DFT results

## orthorhombic Fe₅Hg [Cmmm]
DFT-r2SCAN results
remark: another spin order may be lower
magnetic moment: 13.87 μB per formula unit